Computed values

r2SCAN+DMFT at 600 K with a fixed double counting gives Ti2NiPd [Pmm2] a magnetic-ion character at the poorer band edge in DMFT, set to 0 if gapless or if a wide band determines the gap of 0.00 % and an electronic heat capacity coefficient by DMFT of 12 mJ/(mol K²). r2SCAN gives LaAuCd2 [Cmcm] an E_above_hull of 0.0 meV per atom, a cohesive energy of the solid of 2.96 eV per atom, a DOS at EF of 0.51 per eV per atom, a band value of the electronic specific heat coefficient of 4.80 mJ/(mol K²), a density of 9.61 g/cm^3 and an energy of formation including the spin-orbit interaction of -0.595 eV per atom. r2SCAN+rVV10 predicts that CdAs2 [I4122] has a lattice vibrational entropy at 50 K of 19.2 J/(mol K), a lattice vibrational entropy at 100 K of 47.1 J/(mol K), a lattice vibrational entropy at 200 K of 89.1 J/(mol K), a lattice vibrational entropy at 298 K of 117.0 J/(mol K), a lattice vibrational entropy at 600 K of 168.0 J/(mol K) and a lattice vibrational entropy at 1000 K of 205.8 J/(mol K). r2SCAN gives ordered Mg0.5Hg0.5O [C2/c] a constant-volume heat capacity (Cv, 50 K) of 8.6 J/(mol K), a constant-volume heat capacity (Cv, 100 K) of 18.6 J/(mol K), a constant-volume heat capacity (Cv, 200 K) of 33.4 J/(mol K), a constant-volume heat capacity (Cv, 298 K) of 40.4 J/(mol K), a constant-volume heat capacity (Cv, 600 K) of 47.0 J/(mol K) and a constant-volume heat capacity (Cv, 1000 K) of 48.8 J/(mol K). r2SCAN predicts that Mg3RhIn2 [Cmmm] has an E_above_hull of 56 meV per atom, a cohesive energy of the solid of 2.84 eV per atom, a DOS at EF of 0.38 per eV per atom, a band value of the electronic specific heat coefficient of 5.34 mJ/(mol K²) and a density of 5.72 g/cm^3. r2SCAN gives URh6In [P4/mmm] an E_above_hull of 0.0 meV per atom, a cohesive energy of the solid of 5.56 eV per atom, a DOS at EF of 0.71 per eV per atom, a band value of the electronic specific heat coefficient of 13.36 mJ/(mol K²), a density of 13.02 g/cm^3 and an energy of formation including the spin-orbit interaction of -0.530 eV per atom. r2SCAN gives Ca4AgIn12 [Im-3m] an E_above_hull of 48 meV per atom, a cohesive energy of the solid of 2.73 eV per atom, a DOS at EF of 0.44 per eV per atom, a band value of the electronic specific heat coefficient of 17.5 mJ/(mol K²) and a density of 6.25 g/cm^3. r2SCAN gives LiPd2Au5 [I4/mmm] an E_above_hull of 25 meV per atom, a cohesive energy of the solid of 3.59 eV per atom, a DOS at EF of 0.28 per eV per atom, a band value of the electronic specific heat coefficient of 5.28 mJ/(mol K²), a density of 15.22 g/cm^3 and an energy of formation including the spin-orbit interaction of -0.230 eV per atom.